Q: What does r2SCAN meta-GGA give for BiGa2FeO6 in R3 (remark: not the ground state)?
A: The formation energy is -1.67 eV per atom.